compound & symmetry & method & result \\
\hline
tetragonal RaAuSF & P4/nmm & HSE06 & cell volume 177.6 Å³; number of formula units Z 2 \\
BiInTe & P-3m1 & r2SCAN+rVV10 & unit cell volume (6 atoms) 219.5 Å³ \\